Calculated properties

Formula	Space group	Case	Method	Remark	Result
BaAgInTe3	P21/m	-	r²SCAN+rVV10	-	bulk modulus B0 32 GPa
Y2Sc2Te3Se2S2	P2/m	-	r²SCAN	-	calculated energy gap 0.34 eV
CaYIrO₆	#163	-	r²SCAN	-	slope of ln(magnetic moment) vs. ln(volume) 0.02; bulk modulus B 79.9 GPa
TmNiGa	#62	(101) surface plane, TmNi-terminated, with Tm beneath	r²SCAN	-	E_surf 1.28 J/m²
amorphous Si4O5N2	-	holes trapped by the film itself	HSE	this method failed its lab check in oxides; a learned potential made the glass; HSE06 spreads holes too much in silica	SD of the (+1/0) level above EV over sites 0.18 eV
KBaB5O9	P21/c	on the r2SCAN structure	r²SCAN with independent particles and HSE06's gap, where absorption reaches 1 per μm	-	calculated optical band gap energy 7.21 eV
Fe₂ScTiO₆	#146	-	r²SCAN+U shifted to the HSE06 gap	-	refractive index n (λ → ∞) 2.30; high-frequency dielectric constant ε∞ 5.30; n at 589 nm 2.48; zero-frequency electronic birefringence Δn(0) 0.040; birefringence at 589 nm 0.057; direct-transition absorption onset at α = 1 × 10⁴ cm⁻¹ 2.55 eV
NiAg₃Al₃	#160	-	PBEsol+DMFT	-	calculated energy gap 0.00 eV
ScHf4Zn5	P4/mmm	-	r²SCAN	-	bulk modulus B0 115 GPa
LaAuO3	Pbcm	(100) surface	r²SCAN	-	E_vac − E_VBM 5.03 eV
Rb2NaInP2	Ibam	-	r²SCAN+rVV10	-	energy separation between the two highest valence bands 0.08 eV
Mg₀.₇₆₇Sc₀.₂₃₃Se	#225	randomly substituted solid solution	r²SCAN	-	formation energy -1.49 eV atom⁻¹
FeVAsO6	P42nm	-	r²SCAN+U	-	calculated energy gap 1.62 eV
stannite Cu2CdSiTe4	I-42m	-	r²SCAN + SOC	The undoped crystal's own electrons and holes change the coefficient by 10 μV/K or more up to 10¹⁸ per cm³ at 600 K and up to 10¹⁹ at 900 K, and the second set's often at heavier doping and lower temperature too. Those values hang on the gap, and on giving electrons and holes the same relaxation time. r2SCAN usually makes a gap too narrow. HSE06 gives these bands a gap of 1.10 eV	intrinsic a-axis conductivity per unit relaxation time (σa/τ) at T = 300 K 1.5e-05 ×10¹⁸ per Ω m s; intrinsic a-axis conductivity per unit relaxation time (σa/τ) at T = 600 K 0.015 ×10¹⁸ per Ω m s; intrinsic a-axis conductivity per unit relaxation time (σa/τ) at T = 900 K 0.20 ×10¹⁸ per Ω m s; undoped electrical conductivity over relaxation time along the c axis at 300 K 1.3e-05 ×10¹⁸ per Ω m s; undoped electrical conductivity over relaxation time along the c axis at 600 K 0.013 ×10¹⁸ per Ω m s; undoped electrical conductivity over relaxation time along the c axis at 900 K 0.17 ×10¹⁸ per Ω m s
HgMnIO₆	#5	-	r²SCAN	-	main component Vzz of the EFG tensor at Mn -5.78 ×10²¹ V/m²; magnitude of the Mn quadrupole coupling constant 46.1 MHz; main component Vzz of the EFG tensor at I 5.92 ×10²¹ V/m²; ηQ(I) 0.18
Ba3Bi2Sb4	C2/m	-	r²SCAN+rVV10	-	N_5d(EF) of Ba in states/(eV·Ba atom) 0.14; N_6s(EF) of Bi in states/(eV·Bi atom) 0.011; N_6p(EF) of Bi in states/(eV·Bi atom) 0.20; N_5s(EF) of Sb in states/(eV·Sb atom) 0.018; N_5p(EF) of Sb in states/(eV·Sb atom) 0.16